Simulation summary

DFT-r2SCAN gives Co2Ni5Ir (Immm, No. 71) a bare intraband plasma frequency ħω_p of 4.90 eV, an unscreened plasma energy (minimum over polarisation directions) of 4.04 eV, a plasmonic FOM (−Re ε/Im ε) at 633 nm of 0.49, a total solar absorptance of an opaque surface of 29 %, a VLT (10 nm film) of 14 % and an energy width ΔE of the hyperbolic window of 0.00 eV.
DFT-r2SCAN predicts that UCo4B (P6/mmm) has a bare intraband plasma frequency ħω_p of 3.29 eV, an unscreened plasma energy (minimum over polarisation directions) of 2.79 eV, a lowest plasmon energy of 15.80 eV, a total solar absorptance of an opaque surface of 38 %, a VLT (10 nm film) of 15 % and an energy width ΔE of the hyperbolic window of 0.00 eV.